- monoclinic BiCsN (space group No. 12), -1% biaxial strain parallel to (010): PBEsol density of states within about 0.2 eV of the Fermi level 0.513 states/eV per atom, energy relative to the unstrained cell 0.386 meV/atom, mean in-plane stress, positive in tension -0.205 GPa
- orthorhombic Ir5Fe2 (space group No. 71): HSE06 (remark: not the ground state) density of states within about 0.2 eV of the Fermi level 0.582 states/eV per atom, spin polarisation near the Fermi level 1.31 %, largest spin moment on one atom 3.414 μB
- L21 AlCo2Cr: optB88-vdW density of states within about 0.2 eV of the Fermi level 1.024 states/eV per atom, mean Fermi velocity 1.218 10⁵ m/s, spin polarisation near the Fermi level 99.27 %, largest spin moment on one atom 1.527 μB
- 2H-tantalum disulphide (space group No. 194), -1.2% [1-100] uniaxial strain: OFR2 density of states within about 0.2 eV of the Fermi level 0.778 states/eV per atom
- Cr3Si (space group Fm-3m): LDA density of states within about 0.2 eV of the Fermi level 0.865 states/eV per atom, mean Fermi velocity 3.014 10⁵ m/s, spin polarisation near the Fermi level -1.85 %, shear modulus (Hill average) 95.25 GPa, Young's modulus (Hill average) 254.3 GPa, elastic constant C11 328.2 GPa; vs measured: Cr3Si (Pm-3n): shear modulus 137 GPa, Young's modulus 350 GPa
- BaZn3Ga (space group I4mm): PBEsol density of states within about 0.2 eV of the Fermi level 0.599 states/eV per atom, shear modulus (Hill average) 22.60 GPa, Young's modulus (Hill average) 59.33 GPa, elastic constant C11 102.5 GPa, elastic constant C12 12.35 GPa, elastic constant C13 44.21 GPa
- cubic SnFeMn2 (space group No. 216): PBEsol+SOC density of states within about 0.2 eV of the Fermi level 0.860 states/eV per atom, largest spin moment on one atom 3.152 μB, largest orbital moment on one atom, in size 0.066 μB
- rhombohedral GaIn3Te6 (space group No. 146): r2SCAN density of states within about 0.2 eV of the Fermi level 0.147 states/eV per atom
- NbTa2, slab model of the (10-10) surface, film thickness ~12 Å, {211}-oriented with respect to the parent cubic axes, Zr in place of the outermost Ta: SCAN+rVV10 density of states within about 0.2 eV of the Fermi level 1.321 states/eV per atom
- Lu4S (space group R-3m): r2SCAN density of states within about 0.2 eV of the Fermi level 1.035 states/eV per atom
- tetragonal Cu2BaAs2 (space group No. 129): HSE06 density of states within about 0.2 eV of the Fermi level 0.312 states/eV per atom
- tetragonal Mn2VGe (space group No. 123), using the VMn2Si cell parameters: TM density of states within about 0.2 eV of the Fermi level 0.507 states/eV per atom, mean Fermi velocity 2.678 10⁵ m/s, spin polarisation near the Fermi level -87.24 %, largest spin moment on one atom 0.691 μB
- rhombohedral V2TaN3 (space group No. 155): LDA density of states within about 0.2 eV of the Fermi level 0.132 states/eV per atom
- cubic Nb3Sb (space group No. 223), at 4 gigapascals: HSE06 (remark: doubtful) density of states within about 0.2 eV of the Fermi level 0.222 states/eV per atom
- K2TaBr6 (space group Fm-3m), +2.4% uniaxial strain along [110], other dimensions held: r²SCAN+SOC density of states within about 0.2 eV of the Fermi level 0.874 states/eV per atom
- tetragonal AlAu2Cd (space group No. 123): rMS-RPBEl density of states within about 0.2 eV of the Fermi level 0.256 states/eV per atom, mean Fermi velocity 11.90 10⁵ m/s
- rhombohedral SnCuNa2Cl6 (space group No. 146): WC density of states within about 0.2 eV of the Fermi level 0.213 states/eV per atom
- cubic AgPt4Y (space group No. 216), using the CaPt4Ag cell parameters: PBEsol density of states within about 0.2 eV of the Fermi level 0.684 states/eV per atom
- Sc3ZnO (space group P63/m): WC density of states within about 0.2 eV of the Fermi level 1.052 states/eV per atom
- monoclinic Al5Cu2NiIr2 (space group No. 8), biaxially strained by +3% in the (010) plane, cell otherwise fixed: r2SCAN density of states within about 0.2 eV of the Fermi level 0.350 states/eV per atom, energy relative to the unstrained cell 20.95 meV/atom, mean in-plane stress, positive in tension 7.666 GPa
- rhombohedral SnIn2Cu4 (space group No. 166): r2SCAN (remark: doubtful) density of states within about 0.2 eV of the Fermi level 0.243 states/eV per atom
- rhombohedral CuPdLa2O6 (space group No. 148): mBEEF density of states within about 0.2 eV of the Fermi level 0.432 states/eV per atom
- Zr4N3 (space group Cmmm), -1.2% biaxial strain in the (001) plane: OFR2 density of states within about 0.2 eV of the Fermi level 0.389 states/eV per atom
- trigonal Ge2S3Te (space group No. 156): rVV10 density of states within about 0.2 eV of the Fermi level 0.371 states/eV per atom